| crystal | space group | system | theory | remark | E_surf [J m-2] |
|---|---|---|---|---|---|
| Dy3InN | Pm-3m | (110) surface, ending in half a plane of Dy over DyInN | r2SCAN meta-GGA | - | 1.50 |
| Cu₂MgSnTe₄ (copper magnesium tin telluride) | I4̄2m | (101)-oriented surface, top layer a half layer of Mg, then Te | r2SCAN+rVV10 | - | 0.56 |
| magnesium tetraboride | Pnma | (101)-oriented surface, top layer 2 B, then B | r2SCAN meta-GGA | - | 2.22 |
| TaSnBaLiO₆ | R3 | (011̄2)-oriented surface | r2SCAN meta-GGA | - | 1.05 |
| ThCo intermetallic | Cmcm | (110)-oriented surface, top layer Th, then Co | r2SCAN meta-GGA | - | 1.63 |
| inverse spinel copper(II) gallate | Imma | (100)-oriented surface, top layer a half layer of CuO₂, then Ga₂O₂ | r2SCAN meta-GGA | - | 1.21 |
| ThFe2Co3 | Cmmm | (100) surface | r2SCAN meta-GGA | perhaps lowered by a distortion | 1.78 |
| IrZn₂Ge (iridium zinc germanide) | P6₃/mmc | (0001)-oriented surface, 12.3 Å slab | r2SCAN+rVV10 | doubtful: it includes the strain energy of another functional's geometry | 1.41 |
| zircon-type scandium arsenate | I4₁/amd | (100)-oriented surface | r2SCAN meta-GGA | - | 0.69 |
| SrCuSn2 | Cmcm | (001) surface, 6.8 Å film | HSE06 hybrid DFT | doubtful: it includes the strain energy of another functional's geometry | 0.75 |
| eta-Ni₃Ti | P6₃/mmc | (0001)-oriented surface, 18.5 Å slab | r2SCAN meta-GGA | - | 2.34 |
| BaAl₃ intermetallic | Cmcm | (110)-oriented surface | r2SCAN meta-GGA | - | 0.69 |
| Ta₅W₄ intermetallic | I4/mmm | (110)-oriented surface, 13.7 Å slab | HISS | doubtful: it includes the strain energy of another functional's geometry | 3.22 |
| Na₂DyReO₆ (sodium dysprosium rhenium oxide) | P2₁/c | (110)-oriented surface | r2SCAN meta-GGA | - | 0.97 |
| uranium nitride chloride | P4/nmm | (100)-oriented surface, 7.6 Å slab | r2SCAN meta-GGA | doubtful: it includes the strain energy of another functional's geometry | 0.81 |
| TlCuZrS₃ (thallium copper zirconium sulfide) | Cmcm | (010)-oriented surface | r2SCAN meta-GGA | - | 0.19 |